DFT results

compound; space group; system; theory; remark; result
Tl2TiBr2Cl4; C2/m; -; r²SCAN+rVV10; -; "calculated minimum direct energy gap 2.05 eV; calculated energy gap including spin-orbit interaction 1.83 eV"
Ba6PS4; Cmcm; -; r²SCAN+rVV10; -; "mean net atomic charge of Ba from Bader analysis 1.33 e; mean net atomic charge of P from Bader analysis -1.94 e; mean net atomic charge of S from Bader analysis -1.48 e"
SrCuScS3; Cmcm; S vacancy, 8f lattice site located at 0, 0.37, 0.56; r²SCAN with HSE06 band edges; further charges may be stable; "double donor level (2+/+) above Ev 1.05 eV; double donor level (2+/+) below Ec 0.83 eV; donor level (+/0) above Ev 1.24 eV; donor level (+/0) below Ec 0.65 eV"
chalcopyrite copper gallium selenide; I-42d; electrons as charge carriers; HSE06 + spin-orbit coupling; -; "S at carrier concentration 1e+18 cm⁻³ and T = 900 K -369 μV/K; S at carrier concentration 1e+19 cm⁻³ and T = 900 K -186 μV/K; S at carrier concentration 1e+20 cm⁻³ and T = 900 K -68 μV/K"